Within r2SCAN+rVV10, Sr₃SnO in P6₃/mmc is found to have a volume of the conventional unit cell (20 atoms) of 544.6 Å³ and a volume per atom of 27.23 Å³.
BaTl₇Pb in I4mm was studied in r2SCAN meta-GGA, where its volume of the conventional unit cell equals 585.9 Å³, its number of atoms in the cell equals 18 and its volume per atom equals 32.55 Å³.